{"formula": "Mg3In2S6", "sg": "C2/m", "xc": "r²SCAN", "density [g/cm³]": 3.70, "energy above competing phases [meV/atom]": 68, "cohesive energy [eV/atom]": 3.72}
{"formula": "AgCu2Sn", "sg": "I-4m2, No. 119", "xc": "HSE06", "remark": "doubtful: it includes the strain energy of another functional's geometry", "formation energy [eV/atom]": 0.0}
{"formula": "Cs6O2BrCl", "sg": "R3", "xc": "r²SCAN+rVV10", "electron effective mass [m_e]": 0.39}
{"formula": "Ca2Ru2O7", "sg": "Ima2, No. 46", "case": "300 K", "xc": "r²SCAN", "cubic forces at classical thermal displacements percent of harmonic": 16, "four phonon percent of heat carrying phonons scattering": 23, "tunnelling percent of conductivity": 34}
{"formula": "Ti3MoIr2", "sg": "Cmmm, No. 65", "case": "+1% (001) biaxial strain, out-of-plane dimension fixed", "xc": "HSE06", "lowest optical phonon at the zone centre (negative if imaginary) [cm⁻¹]": 114.1}
{"formula": "Ga2TeS2", "sg": "Cc, No. 9", "case": "vacant gallium site, 4a site, fractional coordinates 0, 0.07, 0, growth limit where the defect forms most readily", "xc": "r²SCAN+rVV10 with HSE06 band edges", "remark": "further charges may be stable", "formation energy with Fermi level in mid gap [eV]": 1.88}
{"formula": "Cu2HgSiTe2Se2", "sg": "C2", "case": "Mg on Cu's site", "xc": "HSE06", "transition level above valence band (+1/0) [eV]": 0.84, "transition level below conduction band (+1/0) [eV]": 0.00}
{"formula": "Si", "sg": "C2/m, No. 12", "case": "under an applied pressure of 2 GPa", "xc": "r²SCAN", "longest distance from Si to its first shell of neighbours [Å]": 2.396, "change in volume [%]": -2.141}